Crystal & Space group & Functional & Remark & Largest site-resolved magnetic moment [μ_B] & Saturation magnetic polarisation J$_s$ [T] & FM stabilisation energy against the most favourable competing order [meV per magnetic atom] \\
\hline
LiNpF$_6$ & Fm-3m, #225 & r²SCAN & the magnetic order is undecided & 1.77 & 0.17 & 0.0 \\
CsFe$_2$O$_4$ & I-4, #82 & r²SCAN+U & - & 3.69 & 0.09 & -131 \\
NaMn2AlO6 & C2/m & r²SCAN+rVV10 & the magnetic order is undecided & 2.52 & 0.68 & 0.0 \\
Rb$_2$LiCuCl$_6$ & Fm-3m, #225 & r²SCAN+rVV10 & - & 0.81 & 0.00 & -38.7 \\